* Cu1 Li6 Pt2 in R-3m: r²SCAN states at Fermi level with spin-orbit coupling 0.26 per eV per atom, cohesive energy with spin-orbit coupling 3.00 eV/atom
* C2 Ta1 Ti2 in C2/c: r²SCAN states at Fermi level with spin-orbit coupling 0.41 per eV per atom, cohesive energy with spin-orbit coupling 7.21 eV/atom
* Gd5 Pb3 in P6_3/mcm: r²SCAN states at Fermi level with spin-orbit coupling 0.33 per eV per atom
* Au3 Ba2 Ga4 Mg1 in P-4m2: r²SCAN states at Fermi level with spin-orbit coupling 0.56 per eV per atom
* MoPt2 in Cmcm: r²SCAN states at Fermi level with spin-orbit coupling 0.71 per eV per atom
* Bi1 Pd6 Sb2 in P-62m: r²SCAN states at Fermi level with spin-orbit coupling 0.61 per eV per atom
* Fe1 Se5 Ta2 in Cmcm: r2SCAN+rVV10 states at Fermi level with spin-orbit coupling 0.09 per eV per atom
* Pb1 Pd2 Tm2 in P4/mbm: r²SCAN states at Fermi level with spin-orbit coupling 0.52 per eV per atom
* Ge2 Hf6 Ni1 in P-62m: r²SCAN states at Fermi level with spin-orbit coupling 0.77 per eV per atom
* EuPaAs2 in R-3m: r2SCAN+rVV10 states at Fermi level with spin-orbit coupling 1.26 per eV per atom
* Au3 Mn1 in I4/mmm: r²SCAN states at Fermi level with spin-orbit coupling 0.36 per eV per atom
* Cu1 Ir4 La2 Sb3 in P-4m2: r²SCAN states at Fermi level with spin-orbit coupling 0.35 per eV per atom